DFT results

Calculations on Ba2Ru3O8 [C2/m] with DFT-r2SCAN yield an occupation n_5p per Ba atom of 5.9, a DOS-weighted average of E − E$_{VBM}$ over occupied Ba 5p states of -12.20 eV, an occupation n_4d per Ru atom of 5.9, a DOS-weighted average of E − E$_{VBM}$ over occupied Ru 4d states of -3.43 eV, an occupation n_2p per O atom of 4.9 and a DOS-weighted average of E − E$_{VBM}$ over occupied O 2p states of -4.22 eV.

With DFT-r2SCAN, we obtain for InNi$_{8}$Sn$_{2}$ [No. 71] an occupation n_5s per Sn atom of 1.5, an E$_{F}$-referenced center of mass of the occupied Sn 5s partial DOS of -8.26 eV, an occupation n_5p per Sn atom of 2.9 and an E$_{F}$-referenced center of mass of the occupied Sn 5p partial DOS of -3.96 eV.

Calculations on B$_{4}$TaZr [No. 191] with DFT-r2SCAN yield an occupation n_4d per Zr atom of 3.0, an E$_{F}$-referenced center of mass of the occupied Zr 4d partial DOS of -4.22 eV, an occupation n_5d per Ta atom of 3.9, an E$_{F}$-referenced center of mass of the occupied Ta 5d partial DOS of -4.95 eV, an occupation n_2p per B atom of 2.5 and an E$_{F}$-referenced center of mass of the occupied B 2p partial DOS of -6.02 eV.

With DFT-r2SCAN, we obtain for AuPd$_{8}$Ti$_{2}$ [No. 12] an occupation n_3d per Ti atom of 2.6, an E$_{F}$-referenced center of mass of the occupied Ti 3d partial DOS of -2.77 eV, an occupation n_4d per Pd atom of 9.3, an E$_{F}$-referenced center of mass of the occupied Pd 4d partial DOS of -3.10 eV, an occupation n_5d per Au atom of 9.7 and an E$_{F}$-referenced center of mass of the occupied Au 5d partial DOS of -4.28 eV.

With DFT-r2SCAN, we obtain for PdSb2O6 [P42/mnm] an occupation n_4d per Pd atom of 8.4, a DOS-weighted average of E − E$_{VBM}$ over occupied Pd 4d states of -2.38 eV, an occupation n_5s per Sb atom of 0.7, a DOS-weighted average of E − E$_{VBM}$ over occupied Sb 5s states of -9.87 eV, an occupation n_5p per Sb atom of 1.1 and a DOS-weighted average of E − E$_{VBM}$ over occupied Sb 5p states of -6.46 eV.

Calculations on B$_{2}$Ru$_{5}$Sc$_{2}$Si [No. 127] with DFT-r2SCAN yield an occupation n_3d per Sc atom of 1.8, an E$_{F}$-referenced center of mass of the occupied Sc 3d partial DOS of -2.23 eV, an occupation n_4d per Ru atom of 7.4, an E$_{F}$-referenced center of mass of the occupied Ru 4d partial DOS of -2.48 eV, an occupation n_3p per Si atom of 2.7 and an E$_{F}$-referenced center of mass of the occupied Si 3p partial DOS of -3.91 eV.

With DFT-r2SCAN, we obtain for ZrTiRh2Bi2 [Pm] an occupation n_4d per Zr atom of 3.0, a DOS-weighted average of E − E$_{VBM}$ over occupied Zr 4d states of -2.16 eV, an occupation n_3d per Ti atom of 2.8, a DOS-weighted average of E − E$_{VBM}$ over occupied Ti 3d states of -1.58 eV, an occupation n_4d per Rh atom of 8.4 and a DOS-weighted average of E − E$_{VBM}$ over occupied Rh 4d states of -2.73 eV.

Calculations on CsCu(SO4)2 [P-1] with DFT-r2SCAN yield an occupation n_5p per Cs atom of 6.0, a DOS-weighted average of E − E$_{VBM}$ over occupied Cs 5p states of -5.41 eV, an occupation n_3d per Cu atom of 9.1, a DOS-weighted average of E − E$_{VBM}$ over occupied Cu 3d states of -2.33 eV, an occupation n_3p per S atom of 1.2 and a DOS-weighted average of E − E$_{VBM}$ over occupied S 3p states of -5.92 eV.

Calculations on F$_{4}$LiRu [No. 14] with DFT-r2SCAN yield an occupation n_4d per Ru atom of 6.0, a DOS-weighted average of E − E$_{VBM}$ over occupied Ru 4d states of -2.20 eV, an occupation n_2p per F atom of 5.6 and a DOS-weighted average of E − E$_{VBM}$ over occupied F 2p states of -5.39 eV.

Calculations on BaFScSe$_{2}$ [No. 123] with DFT-r2SCAN yield an occupation n_5p per Ba atom of 6.0, a DOS-weighted average of E − E$_{VBM}$ over occupied Ba 5p states of -12.64 eV, an occupation n_3d per Sc atom of 1.4, a DOS-weighted average of E − E$_{VBM}$ over occupied Sc 3d states of -3.26 eV, an occupation n_4p per Se atom of 5.1 and a DOS-weighted average of E − E$_{VBM}$ over occupied Se 4p states of -1.82 eV.

With DFT-r2SCAN, we obtain for Au$_{2}$In$_{3}$Y [No. 26] an occupation n_4d per Y atom of 2.1, an E$_{F}$-referenced center of mass of the occupied Y 4d partial DOS of -2.74 eV, an occupation n_5d per Au atom of 9.5, an E$_{F}$-referenced center of mass of the occupied Au 5d partial DOS of -5.34 eV, an occupation n_5s per In atom of 1.2 and an E$_{F}$-referenced center of mass of the occupied In 5s partial DOS of -5.76 eV.

Calculations on Cs2Np2ZrSe6 [C2/m] with r²SCAN+rVV10 yield an occupation n_5p per Cs atom of 6.0, a DOS-weighted average of E − E$_{VBM}$ over occupied Cs 5p states of -9.57 eV, an occupation n_6d per Np atom of 2.0, an occupation n_5f per Np atom of 4.2, a DOS-weighted average of E − E$_{VBM}$ over occupied Np 5f states of -0.87 eV and an occupation n_4d per Zr atom of 2.6.

Calculations on CuMgPtO4 [Imma, orthorhombic] with r²SCAN+U yield an occupation n_3d per Cu atom of 9.2, a DOS-weighted average of E − E$_{VBM}$ over occupied Cu 3d states of -3.53 eV, an occupation n_5d per Pt atom of 7.6, a DOS-weighted average of E − E$_{VBM}$ over occupied Pt 5d states of -3.83 eV, an occupation n_2p per O atom of 5.1 and a DOS-weighted average of E − E$_{VBM}$ over occupied O 2p states of -3.82 eV.

Calculations on Ge$_{2}$IrLaZn [No. 119] with DFT-r2SCAN yield an occupation n_3d per Zn atom of 9.9, an E$_{F}$-referenced center of mass of the occupied Zn 3d partial DOS of -7.67 eV, an occupation n_4s per Ge atom of 1.4, an E$_{F}$-referenced center of mass of the occupied Ge 4s partial DOS of -9.21 eV, an occupation n_4p per Ge atom of 3.1 and an E$_{F}$-referenced center of mass of the occupied Ge 4p partial DOS of -3.47 eV.

Calculations on CaNi$_{2}$Sn [No. 166] with DFT-r2SCAN yield an occupation n_3d per Ni atom of 9.0, an E$_{F}$-referenced center of mass of the occupied Ni 3d partial DOS of -1.67 eV, an occupation n_5s per Sn atom of 1.5, an E$_{F}$-referenced center of mass of the occupied Sn 5s partial DOS of -8.25 eV, an occupation n_5p per Sn atom of 3.5 and an E$_{F}$-referenced center of mass of the occupied Sn 5p partial DOS of -3.19 eV.

Calculations on Ir$_{3}$Se$_{2}$Te$_{4}$ [No. 12] with DFT-r2SCAN yield an occupation n_4p per Se atom of 4.3 and an E$_{F}$-referenced center of mass of the occupied Se 4p partial DOS of -3.92 eV.

Calculations on BaGa$_{2}$Ni$_{3}$ [No. 12] with DFT-r2SCAN yield an occupation n_5p per Ba atom of 5.9, an E$_{F}$-referenced center of mass of the occupied Ba 5p partial DOS of -13.72 eV, an occupation n_3d per Ni atom of 8.9, an E$_{F}$-referenced center of mass of the occupied Ni 3d partial DOS of -1.74 eV, an occupation n_4s per Ga atom of 1.4 and an E$_{F}$-referenced center of mass of the occupied Ga 4s partial DOS of -6.61 eV.

Calculations on CoZn$_{3}$Zr$_{2}$ [No. 166] with DFT-r2SCAN yield an occupation n_4d per Zr atom of 3.5, an E$_{F}$-referenced center of mass of the occupied Zr 4d partial DOS of -1.69 eV, an occupation n_3d per Co atom of 7.8, an E$_{F}$-referenced center of mass of the occupied Co 3d partial DOS of -2.35 eV, an occupation n_3d per Zn atom of 9.9 and an E$_{F}$-referenced center of mass of the occupied Zn 3d partial DOS of -7.31 eV.

With DFT-r2SCAN, we obtain for N$_{5}$Sc$_{8}$ [No. 166] an occupation n_3d per Sc atom of 1.6, an E$_{F}$-referenced center of mass of the occupied Sc 3d partial DOS of -2.66 eV, an occupation n_2p per N atom of 4.2 and an E$_{F}$-referenced center of mass of the occupied N 2p partial DOS of -4.27 eV.

Calculations on CoPd$_{2}$Pt$_{8}$ [No. 12] with DFT-r2SCAN yield an occupation n_3d per Co atom of 7.5, an E$_{F}$-referenced center of mass of the occupied Co 3d partial DOS of -2.81 eV, an occupation n_4d per Pd atom of 9.2, an E$_{F}$-referenced center of mass of the occupied Pd 4d partial DOS of -2.83 eV, an occupation n_5d per Pt atom of 8.9 and an E$_{F}$-referenced center of mass of the occupied Pt 5d partial DOS of -3.41 eV.

Calculations on Cs$_{2}$PaS$_{4}$Y [No. 10] with r²SCAN+rVV10 yield an occupation n_3p per S atom of 4.8 and an E$_{F}$-referenced center of mass of the occupied S 3p partial DOS of -4.13 eV.

Calculations on Ba2PdGe2 [C2/m] with DFT-r2SCAN yield an occupation n_4p per Ge atom of 3.4 and an E$_{F}$-referenced center of mass of the occupied Ge 4p partial DOS of -1.92 eV.

With DFT-r2SCAN, we obtain for BiInNi$_{6}$ [No. 123] an occupation n_6s per Bi atom of 1.7, an E$_{F}$-referenced center of mass of the occupied Bi 6s partial DOS of -12.13 eV, an occupation n_6p per Bi atom of 3.4 and an E$_{F}$-referenced center of mass of the occupied Bi 6p partial DOS of -5.04 eV.

Calculations on ClI$_{3}$Rb$_{4}$ [No. 65] with r²SCAN+rVV10 yield an occupation n_4p per Rb atom of 6.0, a DOS-weighted average of E − E$_{VBM}$ over occupied Rb 4p states of -9.49 eV, an occupation n_5p per I atom of 5.7, a DOS-weighted average of E − E$_{VBM}$ over occupied I 5p states of -0.60 eV, an occupation n_3p per Cl atom of 5.8 and a DOS-weighted average of E − E$_{VBM}$ over occupied Cl 3p states of -1.39 eV.